DFT results

* Cl<sub>9</sub>Li<sub>2</sub>NpRb<sub>3</sub> in P-3m1, no. 164: r2SCAN+U sizes of spin moments (with spin-orbit coupling, Np) 2.72 μB, net spin moment (with spin-orbit coupling) 2.87 μB per formula unit
* Ba<sub>3</sub>NpO<sub>9</sub>Ti<sub>2</sub> in P-3m1, no. 164: r2SCAN+U sizes of spin moments (with spin-orbit coupling, Np) 2.41 μB
* Cs<sub>3</sub>NpSe<sub>8</sub>Y<sub>3</sub> in R-3m, no. 166: r2SCAN+rVV10 sizes of spin moments (with spin-orbit coupling, Np) 2.89 μB, net spin moment (with spin-orbit coupling) 2.88 μB per formula unit
* Cs<sub>2</sub>LaNpSe<sub>4</sub> in P-3m1, no. 164: r2SCAN+rVV10 sizes of spin moments (with spin-orbit coupling, Np) 3.62 μB, net spin moment (with spin-orbit coupling) 3.88 μB per formula unit
* CoIr<sub>2</sub>Zn in R3m, no. 160: r2SCAN sizes of spin moments (with spin-orbit coupling, Co) 2.11 μB, sizes of spin moments (with spin-orbit coupling, Ir) 0.35 μB, net spin moment (with spin-orbit coupling) 2.66 μB per formula unit
* LaSe<sub>4</sub>U in C2/m, no. 12: r2SCAN+rVV10 sizes of spin moments (with spin-orbit coupling, U) 1.22 μB
* Fr<sub>2</sub>PPd in Amm2, no. 38: r2SCAN+rVV10 sizes of spin moments (with spin-orbit coupling, Pd) 0.15 μB
* Pt<sub>2</sub>TaV in P4/mmm, no. 123: r2SCAN sizes of spin moments (with spin-orbit coupling, V) 1.16 μB
* CaCl<sub>5</sub>MnTl in C2/c, no. 15: r2SCAN+U+rVV10 sizes of spin moments (with spin-orbit coupling, Mn) 4.35 μB
* C14 Laves phase Mn<sub>2</sub>Th: r2SCAN sizes of spin moments (with spin-orbit coupling, Mn) 3.77 μB, net spin moment (with spin-orbit coupling) 0.12 μB per formula unit
* CoHfMgNi in F-43m, no. 216: r2SCAN sizes of spin moments (with spin-orbit coupling, Co) 1.39 μB, sizes of spin moments (with spin-orbit coupling, Ni) 0.24 μB
* Fr2NaPuAt6 in Fm-3m, No. 225: r2SCAN+rVV10 sizes of spin moments (with spin-orbit coupling, Pu) 4.82 μB, net spin moment (with spin-orbit coupling) 4.91 μB per formula unit